DFT results

NaMgAs (space group P63mc)
functional: r2SCAN+rVV10
conventional cell volume (6 atoms): 126.1 Å³
volume per atom: 21.02 Å³

BaV2O6·H2O (space group P212121)
functional: r2SCAN+D3
conventional cell volume: 634.6 Å³
number of formula units Z: 4
volume per atom: 13.22 Å³

monoclinic MnPt2Ni2 (space group C2/m)
functional: PBEsol
remark: not the ground state
conventional cell volume: 128.0 Å³
number of atoms in the cell: 10

tetragonal Ba2ZnGe2OS6 (space group P-42_1m)
functional: r²SCAN
conventional cell volume: 602.4 Å³
number of formula units Z: 2
volume per atom: 25.10 Å³